DFT results

| Formula | Space group | Theory | Remark | Result | measured |
|---|---|---|---|---|---|
| K2PrErS4 | P2/m | r2SCAN+rVV10 | 4f levels left out | energy above the ground-state hull 12 meV atom⁻¹; theoretical density 4.04 g/cm3 | - |
| Cl$_3$CsPd | Pm$\bar{3}$m | r2SCAN+rVV10 | - | energy above the ground-state hull 0.0 meV atom⁻¹; cohesive energy 3.27 eV/atom; theoretical density 4.60 g/cm3 | - |
| FMoO | C2/m | r2SCAN+U+rVV10 | - | energy above the ground-state hull 194 meV atom⁻¹; theoretical density 5.73 g/cm3 | - |
| Li$_2$O$_3$Pa | Cmmm | r2SCAN | - | energy above the ground-state hull 45 meV atom⁻¹; cohesive energy 5.87 eV/atom; theoretical density 6.24 g/cm3; spin-orbit-corrected formation energy per atom -2.863 eV/atom | - |
| LaS$_3$Yb | Pnma | r2SCAN | - | energy above the ground-state hull 67 meV atom⁻¹; cohesive energy 5.24 eV/atom; theoretical density 5.51 g/cm3; spin-orbit-corrected formation energy per atom -2.300 eV/atom | LaS3Yb (β, NdYbS3 type): density 5.79 g/cm³ (single crystal, X-ray) |
| C$_2$CaNiO$_6$ | R$\bar{3}$ | r2SCAN+U | - | energy above the ground-state hull 3 meV atom⁻¹; theoretical density 3.45 g/cm3 | - |
| Br$_2$FLa$_2$N | Ibam | r2SCAN | - | energy above the ground-state hull 0.0 meV atom⁻¹; cohesive energy 5.45 eV/atom; theoretical density 5.84 g/cm3 | - |
| BaMg2S3 | Immm | r2SCAN | - | energy above the ground-state hull 23 meV atom⁻¹; cohesive energy 4.29 eV/atom; theoretical density 3.37 g/cm3 | - |
| As$_2$Cs$_2$SnTe$_6$ | P$\bar{3}$ | r2SCAN+rVV10 | - | energy above the ground-state hull 49 meV atom⁻¹; cohesive energy 2.83 eV/atom; theoretical density 5.01 g/cm3; spin-orbit-corrected formation energy per atom -0.451 eV/atom | - |
| Sr2BiNiO6 | I4/m | r2SCAN+U | - | energy above the ground-state hull 57 meV atom⁻¹; theoretical density 6.94 g/cm3; spin-orbit-corrected formation energy per atom -1.891 eV/atom | - |
| Cr$_3$O$_4$ | I4$_1$/amd | r2SCAN+U | - | energy above the ground-state hull 81 meV atom⁻¹; theoretical density 5.02 g/cm3 | - |
| Al$_2$Cl$_2$SSe | Cm | r2SCAN+rVV10 | - | energy above the ground-state hull 18 meV atom⁻¹; cohesive energy 4.08 eV/atom; theoretical density 2.62 g/cm3 | - |
| Ba$_3$NiO$_9$Ta$_2$ | P$\bar{3}$m1 | r2SCAN+U | - | energy above the ground-state hull 0.0 meV atom⁻¹; theoretical density 7.95 g/cm3; spin-orbit-corrected formation energy per atom -3.142 eV/atom | density 8.017 g/cm³ (1:2 ordered hexagonal perovskite, theoretical density from lattice parameters) |
| Ba$_3$CeS$_6$Ti | R$\bar{3}$c | r2SCAN+rVV10 | - | energy above the ground-state hull 0.0 meV atom⁻¹; cohesive energy 5.45 eV/atom; theoretical density 4.54 g/cm3 | - |
| Ho$_2$Li$_3$NdTe$_6$ | C2/m | r2SCAN+rVV10 | 4f levels left out | energy above the ground-state hull 3 meV atom⁻¹; theoretical density 6.07 g/cm3; spin-orbit-corrected formation energy per atom -1.505 eV/atom | - |
| Al$_5$In$_3$O$_{12}$ | Ia$\bar{3}$d | r2SCAN | - | energy above the ground-state hull 48 meV atom⁻¹; cohesive energy 5.68 eV/atom; theoretical density 5.38 g/cm3 | - |
| BeAsH | Pmc21 | r2SCAN | - | energy above the ground-state hull 39 meV atom⁻¹; cohesive energy 3.13 eV/atom; theoretical density 3.63 g/cm3 | - |
| Ag(HF2)2 | Fddd | r2SCAN+rVV10 | - | energy above the ground-state hull 51 meV atom⁻¹; cohesive energy 3.11 eV/atom; theoretical density 4.10 g/cm3 | - |
| isokite (CaFMgO$_4$P) | - | r2SCAN | - | energy above the ground-state hull 0.0 meV atom⁻¹; cohesive energy 5.66 eV/atom; theoretical density 3.26 g/cm3 | density 3.27 g/cm³ (isokite) |
| PrGdCu2O2Se2 | P4mm | r2SCAN | 4f levels left out | energy above the ground-state hull 3 meV atom⁻¹; theoretical density 7.39 g/cm3; total magnetization excluding the 4f moments of praseodymium 0.00 μB per formula unit | - |
| C28H26Si2 | P-1 | r2SCAN+rVV10 | - | energy above the ground-state hull 190 meV atom⁻¹; cohesive energy 5.09 eV/atom; theoretical density 1.20 g/cm3 | - |
| CaMoO$_6$RaSr | F$\bar{4}$3m | r2SCAN | - | energy above the ground-state hull 43 meV atom⁻¹; cohesive energy 5.67 eV/atom; theoretical density 6.17 g/cm3; spin-orbit-corrected formation energy per atom -2.869 eV/atom | - |
| Sr2AcUO6 | P21/c | r2SCAN+U | - | energy above the ground-state hull 21 meV atom⁻¹; theoretical density 7.23 g/cm3 | - |
| Li2AmF6 | P-31m | r2SCAN | - | energy above the ground-state hull 0.0 meV atom⁻¹; cohesive energy 4.58 eV/atom; theoretical density 5.79 g/cm3; spin-orbit-corrected formation energy per atom -3.398 eV/atom | - |